DFT results

crystal; space group; theory; result
SrCaC2O6; R-3; r²SCAN; "unit cell volume (hexagonal axes) 399.8 Å³; number of atoms in the cell 30"
Rb10Te4Se; I4/m; r2SCAN+rVV10; "unit cell volume 1468 Å³; number of formula units Z 2"
MnSnO4; Cmmm; r2SCAN+U; unit cell volume (12 atoms) 128.4 Å³
YCo2Ni2B; C222; GGA-PBEsol; "unit cell volume 283.6 Å³; number of atoms in the cell 24"